- HgO₄Zn₃ (space group P2₁): r2SCAN+rVV10 decomposition energy (negative if stable) 51 meV atom⁻¹